NaLiTeO4 [Pmc21], window: 50 125 by DFT (r2SCAN) => strongest infrared line between 50 and 125 cm⁻¹ 102 cm⁻¹, strength of the strongest infrared line between 50 and 125 cm⁻¹ 2 km/mol per formula unit, strength per volume of all the infrared lines between 50 and 125 cm⁻¹ 0.03 km/mol per Å³, share of the strongest infrared line between 50 and 125 cm⁻¹ in the strength of all 0.0 %, highest vibration at Γ, without the longitudinal shift 790 cm⁻¹